First-principles data

At the DSH level, a Li-on-Ga substitution in beta-GaSe (#194) (1/16 substitution) (remark: doubtful: the step to a band edge, which was taken from another method's bands, may not hold here) shows a calculated HOMO-LUMO gap of 0.585 eV.
According to r²SCAN+rVV10, triclinic Y8O7(O2)5 (#2) has a net spin moment of 0.00 μ_B/atom.
At the r²SCAN+rVV10 with HSE06 band edges level, a F-on-S substitution in tetragonal ordered CdSe0.5S0.5 (#115) (Δμ at the growth limit of lowest defect ΔHf) (remark: further charges may be stable) shows a formation energy ΔEf with the Fermi level at the center of the bandgap of 0.55 eV.
According to DFT (r2SCAN), Cu4MnS5 (I-4) has a d ln M/d ln V of 1.29 and a bulk modulus of 79.9 GPa.
At the r²SCAN with HSE06 band edges level, a vacancy on the S sublattice in orthorhombic BaAuSF (#67) shows a 0–0 transition energy for hole capture starting from charge state -2 of 1.67 eV, a Franck–Condon relaxation energy on hole trapping by the -2 charge state of 0.33 eV, a mean energy of the phonons coupled to hole capture by a centre of charge -2 of 18 meV, a lower-bound estimate of the Huang–Rhys parameter S for hole trapping in charge state -2 of 18.2, a classical activation energy for non-radiative capture of a hole by the defect with charge -2 of 1.38 eV and a peak photon energy emitted if hole capture by the -2 charge state is radiative of 1.34 eV.
At the DFT (r2SCAN) level, trigonal CsKPoO3 (#164) shows an energy above the hull (EAH) of 23 meV per atom, a cohesive energy of the solid of 3.47 eV per atom, a D_calc of 5.10 g/cm3 and a formation energy E_f calculated with spin–orbit coupling (SOC) of -1.353 eV per atom.
According to hybrid DFT (HSE06), the (11-3) surface of HgCdSe2 (Cm) (ending in HgCdSe2 over HgCdSe2, from the bulk band edges) has a CBM depth below vacuum of 5.34 eV.
At the r²SCAN+rVV10 with HSE06 band edges level, Cr on Cu's site in La3CuSiSe7 (P63) shows a no. of unpaired e⁻ (charge +2) of 3, a no. of unpaired e⁻ (charge +1) of 4 and a no. of unpaired e⁻ (charge 0) of 5.
According to r²SCAN+U, orthorhombic CaBiCr2O6 (#31) has a modulus of rigidity of 87.7 GPa, an elastic modulus (E) of 228 GPa, a Poisson ratio (ν) of 0.30, a D_calc of 6.73 g/cm3, a bulk modulus of 189 GPa and a Ranganathan–Ostoja-Starzewski anisotropy index of 0.10.
According to DFT (r2SCAN), tetragonal V2MoRh (#123) has a net spin moment of 0.20 μ_B/atom.
According to DFT (LDA), Ti2Cr2C3 (C2/m) has a density of electronic states g(E) within roughly 0.2 eV on either side of the Fermi level of 0.672 states/eV per atom.
According to DFT (r2SCAN), a neutral vacancy on the S sublattice in famatinite Cu3SbS4 (S-rich) has a defect formation energy (no ionic relaxation) of 1.98 eV and a total moment difference (final − initial) of 0.0 Bohr magnetons.
According to hybrid DFT (HSE06), tetragonal Bi2AmO4At (#123) has a calculated minimum direct band gap of 1.51 eV.
According to r²SCAN with HSE06 band edges, a native O interstitial in orthorhombic-I ZrO2 (Δμ at the growth limit of lowest defect ΔHf) (remark: further charges may be stable) has a formation energy ΔEf with the Fermi level at the center of the bandgap of 2.20 eV.
At the r²SCAN+rVV10 level, CaSc2O4 (100) on rhombohedral MoS2 (0001) shows an interface separation energy of 0.446 J/m², a shortest interatomic distance across the interface of 3.00 Å and an interfacial dipole energy of -0.415 eV.
According to r²SCAN+rVV10, triclinic MoTe4Br (#2) has an in-plane electron effective mass of 0.45 mₑ, an electron density-of-states effective mass of 0.98 mₑ, a Nc at room temperature of 2.4e+19 cm⁻³, a CB1–CB2 separation of 0.30 eV, a hole eff. mass of 1.0 mₑ and an in-plane hole effective mass of 1.0 mₑ.
At the a learned potential level, a-As33Si19Te48 shows a mass density ρm of 4.659 g/cm3, a number density n of 30.728 atoms/nm³ and a ⟨r⟩ of 2.749.
According to mBJ, K2NiF4-type Ca2GeO4 (I4/mmm) has a threshold energy for strong absorption (10 per micrometer) of 6.373 eV, a 589 nm reflectivity of 8.262 %, a 589 nm refractive index of 1.807, an absorption index k at 589 nm of 0.000, a 193 nm refractive index of 2.257 and an absorption index k at 193 nm of 0.158.
According to DFT (PBEsol), an O-on-F substitution (site 1 of 3) in monoclinic CuZnF5 (#15) (1/20 substitution) (remark: not the ground state; doubtful) has a substitutional energy of 2.55 eV.
At the DFT (r2SCAN) level, tetragonal Mg3Ag12Ga (#123) shows an unscreened free-electron (Drude) plasma energy of 7.67 eV, a smallest eigenvalue of the unscreened plasma frequency tensor of 7.41 eV, a lowest plasmon energy of 7.47 eV, a −ε′/ε″ (633 nm) of 4.1, a solar absorptance of an opaque sample of 15 % and a daylight transmittance of a 10 nm film of 50 %.
At the r²SCAN+U level, monoclinic NaBa3MoO6 (#15) shows a zz component of the Na electric-field-gradient tensor in its principal axis system of -1.77 ×10²¹ V/m², an asymmetry parameter of the electric field gradient at Na of 0.27, an absolute value of the nuclear quadrupole coupling constant of sodium of 4.44 MHz, a highest Na NQR frequency of 2.25 MHz, a zz component of the Mo electric-field-gradient tensor in its principal axis system of 6.00 ×10²¹ V/m² and an asymmetry parameter of the electric field gradient at Mo of 0.15.
According to r²SCAN+rVV10 shifted to the HSE06 gap, HgC2NH8Br3 (P21/m) has a direct-transition absorption onset at α = 1 × 10⁴ cm⁻¹ of 3.93 eV, a calculated offset of the absorption onset above the band gap of 0.10 eV, a direct-transition absorption onset at α = 10 × 10⁴ cm⁻¹ of 4.12 eV, a linear absorption coefficient (direct transitions, 589 nm) of 0.00 per μm and an ideal solar cell efficiency for a 0.5 μm thick absorber with direct absorption only of 0.1 %.
At the hybrid DFT (HSE06) level, triclinic C38H30Ge2O2Pt (#2) shows a calculated minimum direct band gap of 2.36 eV, a calculated band gap with SOC of 2.33 eV and a calculated minimum direct band gap with spin-orbit coupling of 2.38 eV.
According to r²SCAN with spin–orbit coupling, Ag2HgSnTeSe3 (Cm) (remark: The undoped crystal's own electrons and holes change the coefficient by 10 μV/K or more up to 10¹⁹ per cm³ at 300 K, up to 10²⁰ at 600 K and up to 10²⁰ at 900 K, and the second set's often at heavier doping and lower temperature too. Those values, of which some even have their sign reversed, hang on the gap, and on giving electrons and holes the same relaxation time. r2SCAN can close a real gap. HSE06 gives these bands a gap of 0.23 eV) has a thermoelectric power of the undoped crystal at room temperature of -36 μV K⁻¹, a thermoelectric power of the undoped crystal at 600 K of -35 μV K⁻¹ and a thermoelectric power of the undoped crystal at 900 K of -47 μV K⁻¹.